Simulation summary

Calculations on Al$_{2}$Se$_{6}$Zn$_{3}$ [R3] with r²SCAN (remark: signs depend on the cell's orientation) yield a r$_{33}$^el of -1.66 pm/V, a r$_{51}$^el of 0.84 pm/V, a r$_{13}$^el of 0.86 pm/V, a r$_{11}$^el of 0.32 pm/V, a r$_{41}$^el of 0.00 pm/V and a r$_{22}$^el of 0.01 pm/V. Calculations on AsMg$_{2}$N$_{3}$ [Cmc2$_{1}$] with r²SCAN (remark: signs depend on the cell's orientation) yield a r$_{33}$^el of -0.26 pm/V, a r$_{51}$^el of 0.49 pm/V, a r$_{42}$^el of 0.36 pm/V, a r$_{13}$^el of 0.52 pm/V and a r$_{23}$^el of 0.38 pm/V. With r²SCAN, we obtain for Zn2TiO4 [P4322] (remark: signs depend on the cell's orientation) a r$_{41}$^el of 0.00 pm/V. With r2SCAN and r2SCAN+rVV10, we obtain for AsHgP [P3m1] (remark: signs depend on the cell's orientation) a r$_{33}$^el of 2.41 pm/V, a r$_{13}$^el of -0.53 pm/V, a r$_{22}$^el of -0.67 pm/V and a r$_{51}$^el of -0.75 pm/V. With r²SCAN, we obtain for α-AlBaF$_{5}$ (remark: signs depend on the cell's orientation) a r$_{52}$^el of 0.11 pm/V, a r$_{41}$^el of 0.11 pm/V and a r$_{63}$^el of 0.11 pm/V. With r²SCAN, we obtain for AlO$_{5}$ScSr$_{2}$ [Ima2] (remark: signs depend on the cell's orientation) a r$_{33}$^el of -0.19 pm/V, a r$_{13}$^el of 0.13 pm/V, a r$_{42}$^el of 0.13 pm/V, a r$_{51}$^el of 0.13 pm/V and a r$_{23}$^el of 0.12 pm/V. With r²SCAN, we obtain for SrAg2GeS4 [I222] (remark: signs depend on the cell's orientation) a r$_{52}$^el of -0.71 pm/V, a r$_{41}$^el of -0.75 pm/V and a r$_{63}$^el of -0.62 pm/V. Calculations on Cu$_{3}$NbSe$_{2}$Te$_{2}$ [Cmm2] with r2SCAN and r2SCAN+rVV10 (remark: signs depend on the cell's orientation) yield a r$_{51}$^el of -1.89 pm/V, a r$_{13}$^el of -1.75 pm/V, a r$_{33}$^el of 1.26 pm/V, a r$_{23}$^el of 0.86 pm/V and a r$_{42}$^el of 0.85 pm/V. With r²SCAN, we obtain for AlLaO$_{4}$Sr [I4mm] (remark: signs depend on the cell's orientation) a r$_{33}$^el of -0.83 pm/V, a r$_{13}$^el of 0.58 pm/V and a r$_{51}$^el of 0.57 pm/V. Calculations on O$_{3}$SZn$_{4}$ [I-42m] with r²SCAN (remark: signs depend on the cell's orientation) yield a r$_{63}$^el of -2.51 pm/V and a r$_{41}$^el of -2.44 pm/V. Calculations on AsBe$_{2}$P$_{3}$Si$_{2}$ [C2] with r²SCAN (remark: signs depend on the cell's orientation) yield a r$_{41}$^el of -0.75 pm/V, a r$_{52}$^el of -0.74 pm/V, a r$_{12}$^el of 0.83 pm/V, a r$_{61}$^el of 0.84 pm/V, a r$_{63}$^el of -0.73 pm/V and a r$_{43}$^el of -0.75 pm/V. With r2SCAN and r2SCAN+rVV10, we obtain for P-Cu$_{2}$S$_{4}$W (remark: signs depend on the cell's orientation) a r$_{41}$^el of -1.25 pm/V and a r$_{63}$^el of -0.83 pm/V.